DFT results

cubic LaRh2 (110)/cubic NbRuSb (110) by r2SCAN+rVV10 (remark: this method failed a lab check: work of separation) -> separation work 3.17 J/m2
P63/mmc Be(0001) on I4/mcm Ni2B(101) by r2SCAN+rVV10 -> separation work 4.24 J/m2, shortest interatomic distance across the interface 2.00 Å, work function of the film minus that of the substrate 0.41 eV
cubic LiZn (100)/monoclinic Pt6Si5 (001) by r2SCAN+rVV10 -> separation work 2.79 J/m2, shortest interatomic distance across the interface 2.42 Å, work function of the film minus that of the substrate -1.84 eV
MAX-phase Ti2GaN (0001)/post-perovskite CaPtO3 (110) by r2SCAN+rVV10 (remark: this method failed a lab check: work of separation) -> separation work 6.35 J/m2
cubic TiN (100)/monoclinic As2Te3 (001) by r2SCAN+rVV10 (remark: this method failed a lab check: work of separation) -> separation work 0.920 J/m2
tetragonal ZnSiAs2 (100)/TiO2 (112) (I4_1/amd) by r2SCAN+rVV10 -> separation work 0.55 J/m2, shortest interatomic distance across the interface 2.01 Å, dipole potential step across the interface -0.64 eV
hexagonal WN (10-10)/rutile IrO2 (110) by r2SCAN+rVV10 -> separation work 1.77 J/m2, shortest interatomic distance across the interface 1.95 Å, work function of the film minus that of the substrate -1.02 eV
Tl (0001) deposited on Sr-terminated SrSnO3 (010) by r2SCAN+rVV10 (remark: this method failed a lab check: a work of adhesion's change between two substrates) -> ideal work of separation (W_sep) 0.62 J/m2, work of adhesion (limited to the metal's work of cohesion) 0.62 J/m2, contact angle θ 71 degrees